1. iron(II) thiocyanate (Fe(SCN)2) (C2/m, monoclinic): r²SCAN+rVV10 CB effective mass m_n* within the layers 2.5 m_e, electron DOS effective mass 8.1 m_e, conduction band effective density of states N_c at 300 K 5.8e+20 per cm³, energy offset of the next same-spin conduction band 0.17 eV, effective mass of a hole (m*_h) 8.7 m_e, effective hole mass in the layer plane 6.3 m_e
2. Ag4ZnP12 (P21/c): DFT (r2SCAN) net spin moment 0.00 Bohr magnetons per atom
3. NiYP (P63/mmc, hexagonal), neutral C interstitial, periodic cell with 36 atoms: DFT (r2SCAN) density of states N(E) averaged over approximately E_F ± 0.4 eV 0.434 states/eV per atom
4. AlTi8Sb2 (C2/m, monoclinic): DFT (r2SCAN) orbital-resolved DOS at E_F for Ti 3d (eV⁻¹ per Ti atom) 0.63, orbital-resolved DOS at E_F for Al 3p (eV⁻¹ per Al atom) 0.11, orbital-resolved DOS at E_F for Sb 5s (eV⁻¹ per Sb atom) 0.011, orbital-resolved DOS at E_F for Sb 5p (eV⁻¹ per Sb atom) 0.10
5. Ni2SrO4 (P21/m, monoclinic): hybrid DFT (HSE06) largest magnitude of the magnetisation integrated over one Ni-centred atomic sphere 0.88 Bohr magnetons
6. MgP3O9 (Cc, monoclinic): DFT (r2SCAN) G-modulus 33.0 GPa, Young's modulus E 77.0 GPa, ν 0.17, crystal density 2.63 g cm⁻³, B 36.1 GPa, universal anisotropy index (5G_V/G_R + K_V/K_R − 6) 0.73
7. tetragonal niobium oxyphosphate, evaluated at temperature T = 600 K: DFT (r2SCAN) phonon thermal conductivity in the a direction inside one 100 nm grain 4.3 W/m·K, κ_L ∥ b (within one 100 nm grain) 4.3 W/m·K, intragranular κ_lat along the c axis (grain size 100 nm) 3.1 W/m·K
8. KBeP (P-6m2): vdW-DF2 directionally averaged hole effective mass (harmonic mean) 0.497 m_e, shear modulus (VRH average) 33.78 GPa, Young's modulus E in the Hill approximation 81.00 GPa, elastic stiffness coefficient c11 130.0 GPa, elastic stiffness coefficient c12 26.85 GPa